DFT results

crystal, symmetry, system, theory, shortest distance between niobium and a neighbouring atom [Å]
NbAs2, No. 12, relaxed from C2, DFT (r2SCAN), 2.668